formula  space group  theory  calculated excess of the least direct gap over the band gap, by the optimally tuned hybrid [eV]
CdCuInMgSe4  I-4  an optimally tuned hybrid (PBE-based, with a spin-orbit correction)  0.00